When TcRuSi (Pnma) is calculated with r2SCAN, the ΔHf is -0.4 eV/atom. When antifluorite diberyllium boride (Fm-3m) is calculated with r2SCAN+rVV10, the ΔHf is 0.1 eV/atom. As measured, it has a formation enthalpy of -16.7 kcal/mol (298 K). When strontium platinum silicide (SrPt3Si2) (P6/mmm) is calculated with PET-MAD-S 1.6 (machine-learned potential), the ΔHf is -0.9 eV/atom. We ran r2SCAN on ScRh2Sn intermetallic (Fm-3m) and found that its ΔHf is -0.9 eV/atom. When Y12Rh6In intermetallic (Im-3) is calculated with r2SCAN, the ΔHf is -0.6 eV/atom. When manganese nickel gallium carbide (Mn2NiGaC) (P4/mmm) is calculated with r2SCAN, the ΔHf is -0.1 eV/atom. We ran PBEsol+D3 on BiBa2Sb3O8 (Cm) (remark: doubtful: it includes the strain energy of another functional's geometry) and found that its ΔHf is -1.8 eV/atom. When calcium iridium silver germanide (Ca2Ir3AgGe4) (P-4m2) is calculated with r2SCAN, the ΔHf is -0.5 eV/atom. We ran r2SCAN on Hf6TaSn intermetallic (Pm-3) and found that its ΔHf is -0.1 eV/atom. When BiAg2NaBrCl5 (P1) is calculated with PBEsol, the ΔHf is -0.9 eV/atom. When CrPd9Cu2 intermetallic (P4/mmm) is calculated with r2SCAN, the ΔHf is -0.1 eV/atom. When strontium lanthanum tantalum oxide (Sr2LaTaO6) (P21) is calculated with r2SCAN, the ΔHf is -3.4 eV/atom.